DFT results

Within r²SCAN, Ca1 Ir3 Ti2 [No. 123] is found to have a lattice constant a of 3.057 Å, a lattice constant c of 10.62 Å, a density of 11.92 g/cm³, a mean distance to the nearest neighbour of 2.678 Å and a mean distance from Ca to its 12 nearest neighbours of 3.097 Å.